DFT results

We ran r²SCAN+rVV10 on BiInS3 [P21/m, no. 11] and found that its volume is 25 Å³ per atom.
When TiOI2 [R3m, no. 160] is calculated with rev-vdW-DF2, the volume is 22 Å³ per atom.
We ran DFT (r2SCAN) on LaOs4B4 [P42/n, no. 86] and found that its quadrupole coupling size (B) is 1.37 MHz and its highest NQR line (B) is 0.708 MHz.
We ran r²SCAN+rVV10 on ordered AgTe0.5S0.5 [Cmc21, no. 36] (remark: metallic, and in good metals electrons carry most of the heat) and found that its bulk over shear modulus is 5.70, its longitudinal sound speed is 3.10 km/s, its transverse sound speed is 1.17 km/s, its mean sound speed is 1.33 km/s, its Debye temperature is 136 K and its minimum lattice thermal conductivity is 0.36 W/(m K).
When ZnSc2HfO6 [R-3, no. 148] is calculated with DD-PBE0+SOC, the calculated band gap is 6.7 eV.
We ran r²SCAN+rVV10 with HSE06 band edges on As on S's site in Cs2Ba3Cu2Sb2S10 [C2/m] (site 8j at 0.06 0.14 0.74, in the growth that favours it most) (remark: further charges may be stable) and found that its formation energy with Fermi level in mid gap is 1.08 eV.
When the SiGe (100)/NiSb interface is calculated with r²SCAN with HSE06 band edges (remark: this method failed its lab check), the electron barrier is 0.81 eV and the hole barrier is 0.23 eV.
When AuPt [P-6m2] is calculated with DFT (PBEsol), the density of states within about 0.2 eV of the Fermi level is 1.333 states/eV per atom and the mean Fermi velocity is 2.990 10⁵ m/s.
We ran r²SCAN+U on AgBiNiF6 [P-31c, no. 163] and found that its bulk modulus is 47 GPa.
When K2NpO2Br4 [C2/m, no. 12] is calculated with r²SCAN+rVV10, the electron mass (at 21° from [10−1]) is 34 m_e.
We ran hybrid DFT (HSE06) on F on S's site in AgInTeS [Cc] (remark: further charges may be stable) and found that its transition level above valence band (+1/-1) is 1.09 eV and its transition level below conduction band (+1/-1) is 0.06 eV.
When TaMoCo6 [P-6m2, no. 187] is calculated with r²SCAN + SOC, the orbital moments (spins along c, Ta) is -0.005 μB, the orbital moments (spins along c, Mo) is -0.004 μB, the orbital moments (spins along b, Ta) is -0.002 μB and the orbital moments (spins along b, Mo) is 0.001 μB.
When Ca2GeI6 [R-3m, no. 166] (fixed Sr2GeI6 cell) is calculated with r²SCAN+D3(BJ), the lowest optical phonon at the zone centre (negative if imaginary) is -51.46 cm⁻¹.
When Ba2AuZn4Al3 [P-4m2, no. 115] is calculated with DFT (r2SCAN), the electrons per atom (filled shells, Ba 5p) is 6.0, the band centre from the Fermi level (filled shells, Ba 5p) is -13.36 eV, the electrons per atom (filled shells, Au 5d) is 9.8, the band centre from the Fermi level (filled shells, Au 5d) is -4.70 eV, the electrons per atom (filled shells, Zn 3d) is 10 and the band centre from the Fermi level (filled shells, Zn 3d) is -7.34 eV.
We ran r²SCAN+rVV10 shifted to the HSE06 gap on TlPbSeI [R3m] and found that its calculated onset above band gap is 0.64 eV, its onset of direct absorption at 10 per μm is 2.56 eV, its direct absorption at 589 nm is 5.0 per μm and its efficiency of an ideal solar cell 0.5 μm thick by direct absorption is 17.7 %.
We ran DFT (r2SCAN) on Dy3FeGaS7 [P63, no. 173] and found that its vibrational free energy (50 K) is 36 meV/atom, its vibrational free energy (100 K) is 32 meV/atom, its vibrational free energy (200 K) is 14 meV/atom, its vibrational free energy (298 K) is -13 meV/atom, its vibrational free energy (600 K) is -141 meV/atom and its vibrational free energy (1000 K) is -368 meV/atom.
We ran DD-RSH-CAM on interstitial H in Hf3TiO8 [P-1] and found that its relaxation energy (hole capture at charge 0) is 1.16 eV and its emission width at 300 K (hole capture at charge 0) is 0.72 eV.
We ran DFT (PBEsol) on Ti2W2Co2NiPt [Cmmm, no. 65] and found that its density of states within about 0.2 eV of the Fermi level is 0.933 states/eV per atom.
We ran hybrid DFT (HSE06) on Ta3W(PO4)6 [R3, no. 146] and found that its electronic permittivity is 3.16, its refractive index is 1.78, its birefringence is 0.022, its reflectance below the gap is 0.078 and its electronic polarisability is 48.6 Å³ per formula unit.
When Cu2FeBr6 [C2/c, no. 15] is calculated with r²SCAN+U+rVV10, the field gradient Vzz (Cu) is -5.87 ×10²¹ V/m², the field gradient's asymmetry (Cu) is 0.13, the quadrupole coupling size (Cu) is 31.2 MHz, the highest NQR line (Cu) is 15.7 MHz, the field gradient Vzz (Fe) is -1.49 ×10²¹ V/m² and the field gradient's asymmetry (Fe) is 0.98.
We ran hybrid DFT (HSE06) on Y2Ni3ZnGe4 [P-4m2, no. 115] (at 8 GPa) and found that its volume is 15 Å³ per atom.
We ran r²SCAN+rVV10 on C10H10CoN4O4 [P21/c, no. 14] and found that its formation energy is -0.3 eV per atom.
We ran r²SCAN shifted to the HSE06 gap on LiTlMgF6 [P42nm] and found that its onset of direct absorption at 1 per μm is 5.91 eV, its calculated onset above band gap is 0.49 eV, its onset of direct absorption at 10 per μm is 6.10 eV, its direct absorption at 589 nm is 0.00 per μm and its efficiency of an ideal solar cell 0.5 μm thick by direct absorption is 0.0 %.
When Sb_Dy in bixbyite dysprosium sesquioxide (site 8a: 0 0 0) is calculated with hybrid DFT (HSE06) (remark: 4f levels left out), the transition level above valence band (+2/0) is 3.16 eV, the transition level below conduction band (+2/0) is 2.33 eV, the transition level above valence band (0/-2) is 4.50 eV and the transition level below conduction band (0/-2) is 0.99 eV.